Compound & Symmetry & Case & Theory & Remark & Result & expt. \\
\hline
FeNi$_2$SbO$_6$ & R3 & - & r²SCAN+U & - & E$_{hull}$ 21 meV per atom; density 6.20 g cm⁻³; heat of formation with spin-orbit effects included -1.509 eV per atom & - \\
C3Te2 & Cmce & at 4 GPa & r²SCAN+D4 & - & density of states within about 0.4 eV of the Fermi energy 0.398 states/eV per atom & - \\
In$_6$Cu$_4$Y & I$\bar{4}$2m & - & r²SCAN & - & enthalpy of formation -0.2 eV per atom & - \\
LiLaC$_2$N$_4$ & P2$_1$/m & evaluated at temperature T = 600 K & r²SCAN & - & median mean free path of heat carriers 6.7 nm; median v$_g$ (heat carriers) 2.8 km/s; median lifetime of heat-carrying phonons 2.3 ps & - \\
Ti2Ru3IrAl2 & P4/mmm & - & PET-OMAD-S (machine-learned potential) & - & softest optical mode frequency at q = 0 (negative if unstable) 79.34 1/cm & - \\
SnMnZnS$_4$ & Imma & - & HSE06 & - & calculated direct band gap 0.71 eV & - \\
Ca2Au9Zn2Sn & C222 & - & r²SCAN & - & mean Bader effective charge Q$_B$ of Ca 1.48 e; mean Bader effective charge Q$_B$ of Au -0.53 e; mean Bader effective charge Q$_B$ of Zn 0.56 e; mean Bader effective charge Q$_B$ of Sn 0.69 e & - \\
In$_3$LiAs$_2$Te$_2$ & P$\bar{4}$m2 & - & r²SCAN+rVV10 & - & density 5.21 g cm⁻³; E$_{hull}$ (compound itself excluded from the hull) 7 meV per atom; cohesive energy 3.13 eV per atom & - \\
AuLaSb & P6$_3$/mmc & - & r²SCAN+SOC & The undoped crystal's own electrons and holes change the coefficient by 10 μV/K or more up to 10²⁰ per cm³ at 300 K, up to 10²⁰ at 600 K and up to 10²⁰ at 900 K, and the second set's often at heavier doping and lower temperature too. Those values, of which some even have their sign reversed, hang on the overlap, and on giving electrons and holes the same relaxation time. r2SCAN can close a real gap & relaxation-time-normalized electrical conductivity of the undoped crystal parallel to the a axis at room temperature 12 ×10¹⁸ per Ω m s; relaxation-time-normalized electrical conductivity of the undoped crystal parallel to the a axis at 600 K 15 ×10¹⁸ per Ω m s; relaxation-time-normalized electrical conductivity of the undoped crystal parallel to the a axis at 900 K 18 ×10¹⁸ per Ω m s; undoped electrical conductivity over relaxation time along the c axis at room temperature 5.2 ×10¹⁸ per Ω m s; undoped electrical conductivity over relaxation time along the c axis at 600 K 7.8 ×10¹⁸ per Ω m s; undoped electrical conductivity over relaxation time along the c axis at 900 K 10 ×10¹⁸ per Ω m s & - \\
MgCoBO4 & Pnma & O vacancy, site 4c at 0.05 0.25 0.74, in the growth that favours it most & r²SCAN with HSE06 band edges & - & E$_f$(q = +1, E$_F$ = E$_{VBM}$) 0.27 eV; E$_f$(q = 0, E$_F$ = E$_{VBM}$) 2.81 eV & - \\
CuBiO$_2$ & P2$_1$/m & Cl atom occupying an O lattice site, 2e position (0.8, 0.25, 0.92), grown under conditions most conducive to this defect & r²SCAN+rVV10 with HSE06 band edges & - & E$_f$(q = +1, E$_F$ = E$_{VBM}$) 0.84 eV; E$_f$(q = 0, E$_F$ = E$_{VBM}$) 2.66 eV; E$_f$(q = -1, E$_F$ = E$_{VBM}$) 3.84 eV & - \\
Rh$_2$PdS$_4$ & Fd$\bar{3}$m & - & r²SCAN & - & dip position in the reflection spectrum 520 nm; reflectivity at the bottom of the spectral dip 40 % & - \\
SnGa$_2$Si$_3$O$_{11}$ & P1 & - & MACE-MPA-0+D3(BJ) (machine-learned potential) & - & volume 14 Å^3/atom & - \\
CuO & P4$_2$/mmc & ε$_{biax}$ = +1.5% in the (110) plane & r²SCAN & - & lattice parameter a 2.881 Å; lattice constant c 5.213 Å; density 6.112 g cm⁻³; nearest-neighbor distance averaged over all atoms 1.942 Å; shortest center-to-vertex distance in the Cu coordination polyhedron 1.942 Å; d$_{max}$ from Cu to its first coordination shell 1.942 Å & unstrained CuO (C2/c): density = 6.49 g/cm³ \\
NiAs-type BaO & P6$_3$/mmc & - & r²SCAN & - & shear modulus 30 GPa; modulus of elasticity in tension 79 GPa & BaO (cubic, Fm-3m): shear modulus = 36 GPa (single crystal, 298 K, Hill average from single-crystal moduli) \\
C$_4$H$_{10}$HgS$_2$ & C2/c & - & r²SCAN+rVV10 & - & electron effective mass along the b axis 2.6 m_0; effective electron mass at 11° to the a direction 3.1 m_0; electron mass 11° off the ab-plane normal 4.9 m_0 & - \\
layered LiRhO2 & R-3m & - & r²SCAN & - & electron DOS effective mass 4.1 m_0; 300 K effective density of conduction-band states N$_C$ 2.1e+20 per cm³; splitting between the lowest and second-lowest conduction bands 0.76 eV; effective mass of holes 3.8 m_0; hole density-of-states effective mass 12 m_0; effective density of states in the valence band at room temperature 1e+21 per cm³ & - \\
V$_3$Zn$_2$O$_8$ & P1 & - & r²SCAN+U and HSE06 & signs depend on the cell's orientation & piezoelectric constant d11 -9.3 pC/N; piezoelectric constant d12 -0.2 pC/N; piezoelectric constant d13 2.1 pC/N; piezoelectric constant d14 3.4 pC/N; piezoelectric constant d15 10.9 pC/N; piezoelectric constant d16 -3.3 pC/N & - \\
VCo & Pm$\bar{3}$m & -1% strain applied along the [110] axis & MEAM (force field) & - & strain energy E$_s$ 0.819 meV per atom; uniaxial normal stress (compression negative) -2.309 GPa & - \\
MoCo4Rh2Ga & P4/mmm & - & r²SCAN & - & density 10.45 g cm⁻³; nearest-neighbor distance averaged over all atoms 2.548 Å; lattice parameter a 5.169 Å; lattice constant c 3.610 Å; mean Rh–neighbor distance (12 nearest neighbors) 2.574 Å; mean Co–neighbor distance (12 nearest neighbors) 2.574 Å & - \\
Pu$_2$BiK$_3$S$_6$ & C2/m & - & r²SCAN+rVV10 & - & NN Pu–S separation 2.81 Å; NN Bi–S separation 2.84 Å; NN K–S separation 3.17 Å & - \\
ZrYN$_2$ & P6$_3$/mmc & - & r²SCAN+rVV10 & - & largest atomic magnetic moment 0.14 Bohr magnetons; saturation magnetization 0.00 T; magnitude of the spin polarization at the Fermi level 0.00 %; energy by which FM order is favored over the best competing order -5 meV per magnetic atom & - \\
Ga$_2$Ta$_3$Si$_4$ (110) & Fddd & - & r²SCAN & - & surface formation energy 2.1 J/m² & - \\
Ga$_2$Ba$_3$Ge$_2$ & Immm & ε$_{biax}$ = +2.4% in the (001) plane & r²SCAN & - & d$_{max}$ from Ge to its first coordination shell 2.628 Å; out-of-plane strain normal to (001) -1.481 % & - \\
SiC$_7$ & Cm & - & PBEsol & - & enthalpy of formation 0.4 eV per atom & - \\
Ca$_2$BaCs$_3$H$_9$ & P$\bar{3}$m1 & - & r²SCAN & - & E$_{hull}$ 33 meV per atom; cohesive energy 2.43 eV per atom; density 3.18 g cm⁻³ & - \\
Co$_3$Li$_2$O$_6$ & Cc & - & r²SCAN+U & - & E$_{hull}$ 46 meV per atom; density 4.89 g cm⁻³ & - \\
C$_{12}$H$_{18}$ & P$\bar{1}$ & - & r²SCAN+rVV10 shifted to the HSE06 gap & - & n (λ = 589 nm, E at 47° to a) 1.58; refractive index at 589 nm for light polarized nearly perpendicular to the ab plane 1.86; refractive index at 589 nm in a direction 36° from the b axis 1.87 & - \\
Sc$_4$Se$_3$S & Cmmm & - & r²SCAN & - & elastic constant C$_{44}$ 27.7 GPa; elastic constant C$_{55}$ 87.3 GPa; elastic constant C$_{66}$ 34.1 GPa & - \\
Nd3BiO4Cl4 & Pmm2 & - & HSE06 & 4f levels left out & calculated direct band gap 5.02 eV & - \\
Mn (211) & I$\bar{4}$3m & terminated by Mn over 3 Mn & r²SCAN & - & WF 3.8 eV & Mn (I-43m): work function = 4.1 eV (photoelectric) \\
Ta3SBr7 & Cm & - & r²SCAN+SOC & - & magnitude of the valence-band spin splitting 18 meV; spin splitting of the conduction band 18 meV; CB spin-splitting coefficient α 0.22 eV Å & - \\